Simulation summary

- Ca2CuAuN (calcium copper gold nitride) (P21/m, No. 11): r²SCAN Ca 3d projected DOS at the Fermi level (states/eV per Ca atom) 0.32, Cu 3d projected DOS at the Fermi level (states/eV per Cu atom) 0.21, Au 5d projected DOS at the Fermi level (states/eV per Au atom) 0.047, N 2p projected DOS at the Fermi level (states/eV per N atom) 0.41
- HfPdCuZn intermetallic (F-43m, No. 216): r²SCAN Hf 5d projected DOS at the Fermi level (states/eV per Hf atom) 1.30, Pd 4d projected DOS at the Fermi level (states/eV per Pd atom) 0.24, Cu 3d projected DOS at the Fermi level (states/eV per Cu atom) 0.17, Zn 3d projected DOS at the Fermi level (states/eV per Zn atom) 0.011